Computed values

When C6H6CeNO8S [#2] is calculated with r2SCAN+rVV10, the average QTAIM atomic volume of N is 8.7 Å³, the average QTAIM atomic volume of H is 4.3 Å³, the average QTAIM atomic volume of Ce is 16.9 Å³, the average QTAIM atomic volume of C is 9.1 Å³, the average QTAIM atomic volume of O is 15.2 Å³ and the average QTAIM atomic volume of S is 3.5 Å³. We ran DFT-r2SCAN on CaB2S4 [Cc] and found that its average QTAIM atomic volume of Ca is 15.2 Å³, its average QTAIM atomic volume of B is 3.7 Å³ and its average QTAIM atomic volume of S is 27.7 Å³. When AgAu5Zn2 [Pbam] is calculated with DFT-r2SCAN, the average QTAIM atomic volume of Ag is 15.6 Å³, the average QTAIM atomic volume of Au is 18.7 Å³ and the average QTAIM atomic volume of Zn is 11.9 Å³. We ran DFT-r2SCAN on RhMn4Ti5 [#123] and found that its average QTAIM atomic volume of Ti is 10.1 Å³, its average QTAIM atomic volume of Mn is 16.8 Å³ and its average QTAIM atomic volume of Rh is 19.8 Å³. When WCo2Ni [I4/mmm] is calculated with DFT-r2SCAN, the average QTAIM atomic volume of W is 13.8 Å³, the average QTAIM atomic volume of Co is 11.0 Å³ and the average QTAIM atomic volume of Ni is 11.0 Å³. We ran DFT-r2SCAN on Ir2Mg3Si3 [#62] and found that its average QTAIM atomic volume of Mg is 6.2 Å³, its average QTAIM atomic volume of Ir is 32.4 Å³ and its average QTAIM atomic volume of Si is 17.5 Å³. We ran DFT-r2SCAN on RuAg2BaF8 [#10] and found that its average QTAIM atomic volume of Ag is 20.4 Å³, its average QTAIM atomic volume of Ba is 24.5 Å³, its average QTAIM atomic volume of Ru is 10.7 Å³ and its average QTAIM atomic volume of F is 13.9 Å³. We ran DFT-r2SCAN on AlCo2Ho2 [#71] and found that its average QTAIM atomic volume of Ho is 16.9 Å³, its average QTAIM atomic volume of Co is 20.8 Å³ and its average QTAIM atomic volume of Al is 15.8 Å³. We ran r2SCAN+rVV10 on YSb4Te7 [#164] and found that its average QTAIM atomic volume of Y is 16.8 Å³, its average QTAIM atomic volume of Sb is 27.0 Å³ and its average QTAIM atomic volume of Te is 38.5 Å³. When Pd5In3 [Pbam] is calculated with DFT-r2SCAN, the average QTAIM atomic volume of Pd is 17.5 Å³ and the average QTAIM atomic volume of In is 15.4 Å³. When MnMoSc2 [#99] is calculated with DFT-r2SCAN, the average QTAIM atomic volume of Sc is 16.3 Å³, the average QTAIM atomic volume of Mo is 24.6 Å³ and the average QTAIM atomic volume of Mn is 20.2 Å³. When NbNa3F7 [#8] is calculated with DFT-r2SCAN, the average QTAIM atomic volume of Na is 8.4 Å³, the average QTAIM atomic volume of Nb is 10.3 Å³ and the average QTAIM atomic volume of F is 15.5 Å³. When Cs2Zn3NpF12 [R-3m] is calculated with r2SCAN+U, the average QTAIM atomic volume of Cs is 38.0 Å³, the average QTAIM atomic volume of Zn is 8.6 Å³, the average QTAIM atomic volume of Np is 16.8 Å³ and the average QTAIM atomic volume of F is 15.6 Å³. We ran r2SCAN+rVV10 on NaPuI4 [C2/m] and found that its average QTAIM atomic volume of Na is 10.0 Å³, its average QTAIM atomic volume of Pu is 22.8 Å³ and its average QTAIM atomic volume of I is 52.3 Å³. When C6H3Br3O2 [P212121] is calculated with r2SCAN+rVV10, the average QTAIM atomic volume of C is 9.2 Å³, the average QTAIM atomic volume of H is 3.6 Å³, the average QTAIM atomic volume of O is 16.2 Å³ and the average QTAIM atomic volume of Br is 32.9 Å³. When La5Ni6Al11 [Cmmm] is calculated with DFT-r2SCAN, the average QTAIM atomic volume of La is 21.8 Å³, the average QTAIM atomic volume of Ni is 21.9 Å³ and the average QTAIM atomic volume of Al is 15.4 Å³.